Within AM05, AgBiCs₂F₆ (space group Fm-3m, cubic) is found to have a unit cell volume (Z = 4) of 830.9 Å³ and a volume per atom of 20.77 Å³.
AlCu₄La₅ (space group P4/mmm, tetragonal) was studied in DFT-HSE06, where its unit cell volume equals 255.0 Å³, its number of atoms in the cell equals 10 and its volume per atom equals 25.50 Å³.